First-principles data

According to r2SCAN+rVV10, BaSrPtSi (space group R3m) has a theoretical band gap with SOC of 0.00 eV.
According to DFT-r2SCAN, AlCo₃Pt₂ (space group #10) (on the lattice of FeCo3Pt2) (remark: doubtful: the cells may differ in a second way, such as a distortion that only some of them made, so their differences needn't come from the stated change) has a lowest zone-centre optic mode frequency (negative when imaginary) of -73.73 1/cm.
At the r2SCAN+rVV10 level, Ta₂O₅ (111) covered by CuPd (110) (remark: this method failed a lab check: a work of adhesion's change between two substrates) shows a work of separation (WoS) of 1.08 J/m^2, a work of adhesion (lesser of the work of separation and twice the metal surface energy) of 1.08 J/m^2 and a contact angle of 117 °.
According to PET-OMat-S (machine-learned potential), Sc₂V₂GeSi (space group #99) has an enthalpy of formation of -0.6 eV per atom.
At the r2SCAN+SOC level, C₅H₄CdN₂O₅ (space group #14) shows a VB spin splitting of 0.00 meV, an α (VB spin splitting) of 0.00 eV Å, a SOC-induced conduction-band spin splitting of 0.00 meV and a k-linear conduction-band spin-splitting coefficient of 0.00 eV Å.
At the DFT-r2SCAN level, Gd₂O₂(SO₄) (space group #15) shows a net spin moment of 0.0 μB per atom.
At the DFT-HSE06 level, a defect pair of a substitutional Sc impurity at the Hf site and the Li interstitial in monoclinic HfO₂ (space group #14) shows an association energy ((Sc_Hf–Liᵢ)⁺ formed from Sc_Hf⁰ + Liᵢ⁺, > 0 is attractive) of 0.30 eV and an association energy ((Sc_Hf–Liᵢ)⁰ formed from Sc_Hf⁻ + Liᵢ⁺, > 0 is attractive) of 0.54 eV.
At the SevenNet-0 (machine-learned potential) level, Hf₂N (space group #141) shows an E − E(P3̄m1) of 103.2 meV atom⁻¹.
Experimentally, GeO2 (P42/mnm) has a band gap of 4.68 eV (rutile). At the DFT-HSE06 level, rutile GeO₂ (space group #136) shows a theoretical minimum direct band gap of 3.65 eV.
According to DFT-HSE06, O on F's site next to a vacancy of Ca in CaF2 (space group Fm-3m) (remark: O_F–v_Ca can rearrange into a lower defect) has an association energy (EF = Ev + Eg/2, > 0 is attractive) of -0.28 eV.
According to DFT-r2SCAN, Tb2HfS5 (space group Pnma) has a valence-band separation Ev1 − Ev2 of 0.13 eV.
At the DFT-r2SCAN level, CsCl-type LiAu (space group #221) shows a DOS at EF of 0.22 per eV per atom.
According to r2SCAN+rVV10, DyAl₂PBr₆ (space group #143) has a density of 4.29 g/cc and an energy relative to competing phases of 70 meV atom⁻¹.
At the r2SCAN+rVV10 level, the cubic Pd₁₃Te₃ (111)/hexagonal BeO (101̄0) interface (remark: this method failed a lab check: work of separation) shows a work of interfacial separation of 0.94 J/m^2.
According to DFT-r2SCAN, the 99Ru Mössbauer parameters of Y₂RuRh (space group #123) has a Ru Mössbauer shift δ (w.r.t. Ru metal) of -0.18 mm/s, an eQV_zz(Ru) of 0.15 mm/s, a principal component of the electric field gradient at the ruthenium site of 1.97 ×10²¹ V/m² and an EFG asymmetry parameter η at the Ru site of 0.00.
According to DFT-r2SCAN, Ti₄MnSb₂ (space group #140) has a Mn quadrupolar coupling magnitude of 12.0 MHz, a highest ν_NQR(Mn) of 3.59 MHz, a principal component of the electric field gradient at the antimony site of 9.15 ×10²¹ V/m², an EFG asymmetry parameter η at the Sb site of 0.10, a Sb quadrupolar coupling magnitude of 120 MHz and a highest ν_NQR(Sb) of 36.0 MHz.